{"formula": "tetragonal ordered ZnSe0.5S0.5", "sg": "#115", "xc": "r2SCAN", "band gap's slope at 300 K [meV/K]": -0.49, "band gap's zero point shift [meV]": -100, "band gap's shift at 300 K [meV]": -198, "band gap's change from 0 to 300 K [meV]": -98, "mean electronic permittivity": 5.90}
{"formula": "RhSbSe", "sg": "P213", "xc": "r2SCAN", "band gap's slope at 300 K [meV/K]": -0.35, "band gap's zero point shift [meV]": -53, "band gap's shift at 300 K [meV]": -127, "band gap's change from 0 to 300 K [meV]": -74, "mean electronic permittivity": 19.70}
{"formula": "ilmenite zinc metastannate", "xc": "r2SCAN", "band gap's slope at 300 K [meV/K]": -0.72, "band gap's zero point shift [meV]": -422, "band gap's shift at 300 K [meV]": -539, "band gap's change from 0 to 300 K [meV]": -117, "mean electronic permittivity": 4.30}
{"formula": "monoclinic RuSbS", "sg": "#14", "xc": "r2SCAN", "band gap's slope at 300 K (by vibrations at a fixed lattice) [meV/K]": -0.41, "band gap's zero point shift (by vibrations at a fixed lattice) [meV]": -90, "band gap's shift at 300 K (by vibrations at a fixed lattice) [meV]": -164}
{"formula": "beta-germanium nitride", "xc": "r2SCAN", "band gap's slope at 300 K (by thermal expansion) [meV/K]": -0.06, "band gap's zero point shift (by thermal expansion) [meV]": -78, "band gap's shift at 300 K (by thermal expansion) [meV]": -84}
{"formula": "chalcopyrite silver gallium selenide", "xc": "r2SCAN", "band gap's slope at 300 K (by thermal expansion) [meV/K]": -0.07, "band gap's zero point shift (by thermal expansion) [meV]": -13, "band gap's shift at 300 K (by thermal expansion) [meV]": -25}
{"formula": "triclinic ordered Hf0.25Zr0.75O2", "sg": "#2", "xc": "r2SCAN", "band gap's slope at 300 K (by vibrations at a fixed lattice) [meV/K]": -0.45, "band gap's zero point shift (by vibrations at a fixed lattice) [meV]": -489, "band gap's shift at 300 K (by vibrations at a fixed lattice) [meV]": -553}
{"formula": "wurtzite aluminum nitride", "xc": "r2SCAN", "band gap's slope at 300 K (by thermal expansion) [meV/K]": -0.11, "band gap's zero point shift (by thermal expansion) [meV]": -84, "band gap's shift at 300 K (by thermal expansion) [meV]": -96}